Computed values

crystal; symmetry; method; result
U2BC2; Cmcm; DFT (r2SCAN); "density 12.34 g/cm³; energy above competing phases 22 meV/atom; cohesive energy 6.87 eV/atom; states at Fermi level 0.61 per eV per atom"
cubic RbNbF6; Fm-3m; DFT (r2SCAN); "density 2.31 g/cm³; energy above competing phases 28 meV/atom; cohesive energy 4.92 eV/atom"
LuCrO3; R-3; r2SCAN+U; "density 7.88 g/cm³; energy above competing phases 114 meV/atom"
CsTl4F5; R-3m; DFT (r2SCAN); "density 7.69 g/cm³; energy above competing phases 56 meV/atom; cohesive energy 3.36 eV/atom"
Cs2SnF6; P-3m1; DFT (r2SCAN); "density 4.78 g/cm³; cohesive energy 4.12 eV/atom"
LuVO3; Pnma; r2SCAN+U; "density 8.31 g/cm³; energy above competing phases -25 meV/atom"
NdPt2Ge2; P4/nmm; DFT (r2SCAN); "density 11.88 g/cm³; states at Fermi level 0.52 per eV per atom"
tetragonal VMo2P; P4_2/mmc; DFT (r2SCAN); "density 8.35 g/cm³; energy above competing phases 135 meV/atom; cohesive energy 5.21 eV/atom; states at Fermi level 0.48 per eV per atom"